Computed values

According to PET-OMAD-S (machine-learned potential), Zr₃N₂ (100) [No. 71] (9.8 Å slab) has a surface energy of 2.64 J/m². At the r2SCAN meta-GGA level, MgMn₆As₄ [No. 187] shows a formation energy of -0.39 eV per atom. According to r2SCAN+rVV10, C₇H₉N₃S [No. 14] has an electron mass (along b) of 1.1 m_e, an electron mass (at 5° from a) of 5.4 m_e and an electron mass (at 5° from the normal to the ab plane) of 6.8 m_e. According to r2SCAN meta-GGA, Sc₆SeS₅ [No. 12] has an interband ε2 (3 eV) of 0.88 and an interband ε2 (5 eV) of 5.6. According to r2SCAN meta-GGA, CoPt4Be3 [P4/mmm] has a bulk modulus of 222 GPa. At the r2SCAN with HSE06 band edges level, an O monovacancy in Zn₃Mo₂O₉ [No. 11] (2e site (0.34, 0.25, 0.74)) (remark: further charges may be stable) shows a transition level above valence band (+2/0) of 2.59 eV, a transition level below conduction band (+2/0) of 1.90 eV, a transition level above valence band (0/-1) of 3.86 eV and a transition level below conduction band (0/-1) of 0.63 eV. According to r2SCAN meta-GGA, SrAgIn3 [Cmcm] has a unscreened plasma energy of free electrons of 5.03 eV, a least unscreened plasma energy over polarisations of 4.52 eV, a lowest plasmon of 10.67 eV, a plasmonic quality −ε1/ε2 at 633 nm of 0.28, a sunlight absorbed by an opaque piece of 36 % and a daylight through a 10 nm film of 26 %. At the SOGGA level, Y₂Co₄Si₃P [No. 99] (AFM, alternating (101) planes) shows a net magnetic moment of 0.00 μB per atom. According to r2SCAN meta-GGA, AlB2-type uranium diboride has an interband ε2 (0.5 eV) of 47, an interband ε2 (0.75 eV) of 40, an interband ε2 (1 eV) of 45, an interband ε2 (1.25 eV) of 42, an interband ε2 (1.5 eV) of 38 and an interband ε2 (2 eV) of 38. According to HSE06 hybrid DFT, Hf₂WSn₃ [No. 166] has a lowest optical phonon at the zone centre (negative if imaginary) of -79.92 cm⁻¹. At the r2SCAN meta-GGA level, the 119Sn Mössbauer spectrum of La8Sn2Ge [C2/m] shows an isomer shift against CaSnO3 or SnO2 (Sn) of 1.83 mm/s, a quadrupole splitting (Sn) of 0.49 mm/s, a field gradient Vzz (Sn) of -5.41 ×10²¹ V/m² and a field gradient's asymmetry (Sn) of 0.78. At the r2SCAN with spin–orbit coupling level, ordered In₀.₅Ga₀.₅As₀.₅P₀.₅ [No. 160] (remark: The undoped crystal's own electrons and holes change the coefficient by 10 μV/K or more up to 10¹⁸ per cm³ at 600 K and up to 10¹⁹ at 900 K, and the second set's often at heavier doping and lower temperature too. Those values, of which some even have their sign reversed, hang on the gap, and on giving electrons and holes the same relaxation time. r2SCAN usually makes a gap too narrow. HSE06 gives these bands a gap of 0.61 eV) shows a undoped conductivity over relaxation time (a, 300 K) of 0.0045 ×10¹⁸ per Ω m s, a undoped conductivity over relaxation time (a, 600 K) of 0.18 ×10¹⁸ per Ω m s, a undoped conductivity over relaxation time (a, 900 K) of 0.81 ×10¹⁸ per Ω m s, a undoped conductivity over relaxation time (c, 300 K) of 0.0020 ×10¹⁸ per Ω m s, a undoped conductivity over relaxation time (c, 600 K) of 0.079 ×10¹⁸ per Ω m s and a undoped conductivity over relaxation time (c, 900 K) of 0.32 ×10¹⁸ per Ω m s.